{"compound": "GaAl5N6", "space_group": "P31m", "method": "PBE", "conventional cell volume [Å³]": 129.8, "number of atoms in the cell": 12}
{"compound": "monoclinic ZrAl2Ba2O7", "space_group": "C2/c, #15", "method": "r2SCAN", "conventional cell volume (48 atoms) [Å³]": 691.2}
{"compound": "titanium(IV) oxide-II", "method": "PBEsol", "conventional cell volume (Z = 4) [Å³]": 121.8, "volume per atom [Å³]": 10.15}
{"compound": "orthorhombic CuTl2F4", "space_group": "Cmce, #64", "method": "r2SCAN+rVV10", "conventional cell volume [Å³]": 460.6, "number of atoms in the cell": 28, "volume per atom [Å³]": 16.45}